Crystal & Space group & System & Theory & Remark & Result \\
\hline
Cs$_{5}$LiFe$_{2}$F$_{12}$ & R$\bar{3}$m & - & r2SCAN+U shifted to the HSE06 gap & - & E$_{onset}$ (direct absorption, α = 1/μm) 5.37 eV; calculated optical absorption onset relative to E$_{g}$ 0.02 eV; E$_{onset}$ (direct absorption, α = 10/μm) 6.44 eV; α$_{direct}$ at λ = 589 nm 0.00 per μm; photovoltaic efficiency limit of a 0.5 μm film from direct optical transitions 0.0 % \\
Ta$_{2}$FePtSn$_{2}$ & I$\bar{4}$2d & - & r2SCAN + SOC & The undoped crystal's own electrons and holes change the coefficient by 10 μV/K or more up to 10¹⁹ per cm³ at 900 K, and the second set's often at heavier doping and lower temperature too. Those values hang on the gap, and on giving electrons and holes the same relaxation time. HSE06 gives these bands a gap of 1.33 eV & undoped electrical conductivity over relaxation time along the a axis at 600 K 0.0016 ×10¹⁸ per Ω m s; undoped electrical conductivity over relaxation time along the a axis at 900 K 0.058 ×10¹⁸ per Ω m s; undoped electrical conductivity over relaxation time along the c axis at 600 K 0.0011 ×10¹⁸ per Ω m s; undoped electrical conductivity over relaxation time along the c axis at 900 K 0.035 ×10¹⁸ per Ω m s \\
a-(TiO$_{2}$)$_{0.588}$(Ta$_{2}$O$_{5}$)$_{0.176}$(ZrO$_{2}$)$_{0.235}$ & - & - & r2SCAN+rVV10 & a learned potential made the glass & high-frequency dielectric constant 4.93; static dielectric constant (electronic + ionic) 24.0 \\
Pb$_{7}$SnTe$_{8}$ & Fm$\bar{3}$m & at 300 K & r2SCAN+rVV10 & - & κ$_{lat}$ 1.2 W/(m·K); lattice thermal conductivity κ$_{pure}$ of isotopically pure material 1.2 W/(m·K); polycrystalline lattice thermal conductivity (100 nm grain size) 1.1 W/(m·K); thermal diffusivity due to phonons 0.99 mm²/s; C$_{V}$ per unit volume 1.21 MJ/(m³ K); anharmonic phonon line width in % of frequency (heat-capacity-weighted average) 6.6 \\